r2SCAN gives iron monoaluminide (FeAl) (Imma) a unit-cell volume (Z = 4) of 101.8 Å³ and a volume per atom of 12.72 Å³.